DFT results

- RePtSe₂Te₂ (P-3m1): r2SCAN+rVV10 cell volume V 140.0 Å³, number of atoms in the cell 6
- K3Tl3Cr2Se6 (P-62m): GGA-PBE cell volume V (14 atoms) 465.5 Å³